ordered NiSn0.5Ge0.5 (P-6m2) by r²SCAN → PDOS(EF) of nickel 3d orbitals per eV per atom of Ni 0.49, PDOS(EF) of tin 5s orbitals per eV per atom of Sn 0.053, PDOS(EF) of tin 5p orbitals per eV per atom of Sn 0.32, PDOS(EF) of germanium 4s orbitals per eV per atom of Ge 0.049, PDOS(EF) of germanium 4p orbitals per eV per atom of Ge 0.41
Sn3Pt4MgSr2 (P-4m2) by r²SCAN → PDOS(EF) of strontium 4d orbitals per eV per atom of Sr 0.48, PDOS(EF) of platinum 5d orbitals per eV per atom of Pt 0.31, PDOS(EF) of tin 5s orbitals per eV per atom of Sn 0.053, PDOS(EF) of tin 5p orbitals per eV per atom of Sn 0.63
LaMg2Pd4Zn (R-3m) by r²SCAN → PDOS(EF) of lanthanum 5d orbitals per eV per atom of La 1.18, PDOS(EF) of lanthanum 4f orbitals per eV per atom of La 0.12, PDOS(EF) of palladium 4d orbitals per eV per atom of Pd 0.17, PDOS(EF) of zinc 3d orbitals per eV per atom of Zn 0.008
Ti3WRh2 (P4/mmm) by r²SCAN → PDOS(EF) of titanium 3d orbitals per eV per atom of Ti 0.56, PDOS(EF) of tungsten 5d orbitals per eV per atom of W 0.62, PDOS(EF) of rhodium 4d orbitals per eV per atom of Rh 0.40